DFT results

With r2SCAN, we obtain for Mn5FeCr6N12 (space group #8) a net magnetic moment of 0.00 μB/formula unit.

Calculations on Cs3NiO4 (space group #11) with r2SCAN yield a magnetic moment of 0.00 μB/formula unit.

Calculations on 2H-CsNiF3 with PBE yield a total magnetic moment per formula unit of 2.0 μB.

With r2SCAN, we obtain for Sr2LuRhO6 (space group #14) a magnetic moment of 2.0 μB per formula unit.